First-principles data

formula & space group & case & method & result \\
\hline
ordered AuIn$_{1.5}$Ga$_{0.5}$ & P$\bar{4}$m2 & - & r2SCAN meta-GGA & root-mean-square Fermi velocity 12.37 10⁵ m/s; plasma frequency along a 7.24 eV; plasma frequency along b 7.24 eV; plasma frequency along c 7.19 eV \\
Ag$_2$Ta$_4$O$_{11}$ & R$\bar{3}$c & substitutional N on the O site, site 36f at 0.03 0.28 0.53 & HSE06 hybrid DFT & transition level above valence band (+1/0) 1.23 eV; transition level below conduction band (+1/0) 2.90 eV \\